According to r²SCAN, InNi₂MnN (P4/mmm) has a wavelength (dip in reflectance) of 440 nm and a reflectance (dip in reflectance) of 42 %.

At the r²SCAN level, InAgLa₂ (Fm3̄m) shows a mean field temperature of 39 K, a Curie Weiss temperature of 39 K and a magnon bandwidth of 203 meV.

According to r²SCAN, Ti3NbN4 (Pm-3m) has a bulk modulus of 305 GPa.

According to r²SCAN, RuCaBa₂Sb₃ (P3m1) has a largest atomic moment of 0.26 μB, a magnetisation of 0.00 T, a size of the spin polarisation at Fermi level of 2 % and a lead of parallel spins over the best other order of 18 meV per magnetic atom.

According to WC, Ga4Se3STe2 (Cm) (remark: doubtful) has a mean electron mass of 0.36 electron masses.

According to r²SCAN, MoBeO₄(101̄2) (P3₁21) has a surface ionization energy of 8.00 eV.

At the rev-vdW-DF2 level, hcp Y (P6₃/mmc) shows a spin moment of Y of 0.00 μB.

According to r²SCAN, RuCrP₂ (Cmc2₁) has a net moment of 0.00 μB per atom.

According to GGA-PBEsol, Cr₄TaTi (F4̄3m) has a density of states within about 0.2 eV of the Fermi level of 0.633 states/eV per atom.

At the r2SCAN with spin–orbit coupling level, Sn₂Pt₉V (P4/mmm) shows an orbital moments (spins along c, V) of 0.047 μB and an orbital moments (spins along a, V) of 0.056 μB.

At the HSE level, Ge₃AsP₂ (C2/m) shows an electronic permittivity of 10.8, a refractive index of 3.29, a birefringence of 0.292, a reflectance below the gap of 0.285 and an electronic polarisability of 24.4 Å³ per formula unit.

According to r²SCAN, Heᵢ migration in rutile TiO₂ (q=0) has a migration barrier (along [0 0 1]) of 0.09 eV and a upper bound on the migration barrier (in all three dimensions) of 1.19 eV.

At the r²SCAN level, BiCo₂Sc₅ (P4/mmm) shows an energy of formation of -0.39 eV per atom.

According to HSE, a random solid solution of In₀.₆₂₂Ga₀.₃₇₈As (F4̄3m) has a calculated band gap with spin-orbit coupling of 0.59 eV and a calculated gap bowing of 0.53 eV.

According to r²SCAN, In₃Mg₃Pb₃Na₂KSe₁₂ (Imma) (spin-unpolarized) has a volume of 24.8 Å³ per atom.

According to r²SCAN, Pd₄La₂GeAs₃ (P4̄m2) has an interband ε2 (0.5 eV) of 54, an interband ε2 (0.75 eV) of 40, an interband ε2 (1 eV) of 30, an interband ε2 (1.25 eV) of 18, an interband ε2 (1.5 eV) of 14 and an interband ε2 (2 eV) of 14.